Computed values

Task: estimate the DFT (r2SCAN) result for Ca₂Cu₃AuSn₄ (space group P4̄m2).
Answer: energy above hull (E_hull) 59 meV/atom, cohesive energy 3.58 eV/atom, DOS(EF) 0.35 per eV per atom, band value of the electronic specific heat coefficient 8.2 mJ/(mol K²), ρ 7.19 g cm⁻³ and formation energy E_f calculated with spin–orbit coupling (SOC) -0.355 eV/atom

Task: estimate the PBEsol+DMFT result for La₂Fe₁₇ (space group R3̄m) (-1% biaxial strain in the (0001) plane).
Answer: γel 299.1 mJ/(mol K²)

Q: What does DFT (r2SCAN) give for Sc₃RhPt₃ (space group R3̄)?
A: The energy above hull (E_hull) is 16 meV/atom, the cohesive energy is 6.13 eV/atom, the DOS(EF) is 0.47 per eV per atom, the band value of the electronic specific heat coefficient is 7.77 mJ/(mol K²), the ρ is 11.39 g cm⁻³ and the formation energy E_f calculated with spin–orbit coupling (SOC) is -1.160 eV/atom.

Q: What does DFT (r2SCAN) give for Zr₃V₄Fe₂ (space group P1̄)?
A: The energy above hull (E_hull) is 1 meV/atom, the cohesive energy is 5.08 eV/atom, the DOS(EF) is 0.79 per eV per atom, the band value of the electronic specific heat coefficient is 16.83 mJ/(mol K²) and the ρ is 6.79 g cm⁻³.

Q: What does DFT (r2SCAN) give for Mo5Rh4Pd (space group P4/mmm)?
A: The energy above hull (E_hull) is 28 meV/atom, the cohesive energy is 5.54 eV/atom, the DOS(EF) is 0.58 per eV per atom, the band value of the electronic specific heat coefficient is 13.8 mJ/(mol K²) and the ρ is 11.36 g cm⁻³.

Task: estimate the PET-MAD, harmonic, on a structure that the potential relaxed and DFT didn't result for BaWF₈ (space group P4/nmm).
Answer: MLIP ratio of the top to the bottom of the first phonon gap (1 if gapless) 1.46, zero-point vibrational energy (ZPVE) from a machine-learning interatomic potential 56.3 meV/atom and vibrational entropy at 298 K by a learned potential 252 J/(mol K)

Task: estimate the r²SCAN+rVV10 result for RhTe₆Br₃ (space group R3̄c).
Answer: constant-volume heat capacity at 50 K 120 J/(mol K), constant-volume heat capacity at 100 K 197 J/(mol K), constant-volume heat capacity at 200 K 234 J/(mol K), constant-volume heat capacity at 298 K 242 J/(mol K), constant-volume heat capacity at 600 K 248 J/(mol K) and constant-volume heat capacity at 1000 K 249 J/(mol K)

As measured, Al2Se3 (phase not stated) has a heat capacity of 28.195 cal/(mol K) (298 K).
Q: What does r²SCAN+rVV10 give for aluminum selenide (Al2Se3) (space group Imm2)?
A: The constant-volume heat capacity at 50 K is 36.0 J/(mol K), the constant-volume heat capacity at 100 K is 67.0 J/(mol K), the constant-volume heat capacity at 200 K is 99.5 J/(mol K), the constant-volume heat capacity at 298 K is 111.5 J/(mol K), the constant-volume heat capacity at 600 K is 121.0 J/(mol K) and the constant-volume heat capacity at 1000 K is 123.5 J/(mol K).

Task: estimate the DFT (r2SCAN) result for Mg₈Ga₂Ge (space group C2/m).
Answer: energy above hull (E_hull) 70 meV/atom, cohesive energy 2.23 eV/atom, DOS(EF) 0.28 per eV per atom, band value of the electronic specific heat coefficient 7.2 mJ/(mol K²) and ρ 2.94 g cm⁻³

Q: What does PBEsol+DMFT give for IrRhCo₂ (space group I4̄m2)?
A: The γel is 28.372 mJ/(mol K²).

Q: What does r²SCAN+rVV10 give for GeV₄Te₈ (space group F4̄3m)?
A: The energy above hull (E_hull) is 56 meV/atom, the cohesive energy is 3.82 eV/atom, the DOS(EF) is 1.04 per eV per atom, the band value of the electronic specific heat coefficient is 32.0 mJ/(mol K²), the ρ is 6.27 g cm⁻³ and the formation energy E_f calculated with spin–orbit coupling (SOC) is -0.443 eV/atom.

Q: What does DFT (r2SCAN) give for LaRhGa₃ (space group Cmcm)?
A: The energy above hull (E_hull) is 0.0 meV/atom, the cohesive energy is 4.40 eV/atom, the DOS(EF) is 0.32 per eV per atom, the band value of the electronic specific heat coefficient is 3.80 mJ/(mol K²) and the ρ is 7.70 g cm⁻³.

Q: What does DFT (r2SCAN) give for La₃TlC (space group Pm3̄m)?
A: The energy above hull (E_hull) is 0.0 meV/atom, the cohesive energy is 4.72 eV/atom, the DOS(EF) is 0.55 per eV per atom, the band value of the electronic specific heat coefficient is 6.50 mJ/(mol K²), the ρ is 7.29 g cm⁻³ and the formation energy E_f calculated with spin–orbit coupling (SOC) is -0.440 eV/atom.

Q: What does DFT (r2SCAN) give for HfZrZn₂Al (space group Amm2)?
A: The energy above hull (E_hull) is 36 meV/atom, the cohesive energy is 4.10 eV/atom, the DOS(EF) is 0.41 per eV per atom, the band value of the electronic specific heat coefficient is 4.85 mJ/(mol K²), the ρ is 8.10 g cm⁻³ and the formation energy E_f calculated with spin–orbit coupling (SOC) is -0.383 eV/atom.

Q: What does DFT (r2SCAN) give for Ti₂ReOs (space group Fm3̄m)?
A: The energy above hull (E_hull) is 22 meV/atom, the cohesive energy is 6.88 eV/atom, the DOS(EF) is 0.68 per eV per atom, the band value of the electronic specific heat coefficient is 6.36 mJ/(mol K²), the ρ is 13.27 g cm⁻³ and the formation energy E_f calculated with spin–orbit coupling (SOC) is -0.611 eV/atom.

Task: estimate the DFT (r2SCAN) result for BaAg2MnS4 (space group I222).
Answer: constant-volume heat capacity at 50 K 81.6 J/(mol K), constant-volume heat capacity at 100 K 135.2 J/(mol K), constant-volume heat capacity at 200 K 176.0 J/(mol K), constant-volume heat capacity at 298 K 188.0 J/(mol K), constant-volume heat capacity at 600 K 196.8 J/(mol K) and constant-volume heat capacity at 1000 K 198.4 J/(mol K)